Calculated properties

crystal, symmetry, theory, density of states N(E) averaged over approximately E_F ± 0.2 eV [states/eV per atom]
Mg2Zr2Al, I4/mmm, LDA, 0.631